Simulation summary

## Be$_{4}$SeO$_{3}$ in P-43m
DFT-PBEsol results
polycrystalline shear modulus in the Voigt-Reuss-Hill approximation: 101.9 GPa
Young's modulus (Voigt–Reuss–Hill average): 250.4 GPa
Γ-point frequency of the computational cell's topmost phonon branch: 936.5 cm-1
E$_{mix}$ (ref. BeSe and BeO, both F-43m): 417.6 meV per atom
Poisson's ratio from the Hill-averaged bulk and shear moduli: 0.229
longitudinal acoustic velocity (polycrystalline average): 8.835 km/s

## BiGdTe$_{3}$ in R3m
DFT (r2SCAN) results
mean atomic volume: 36.2 Å³/atom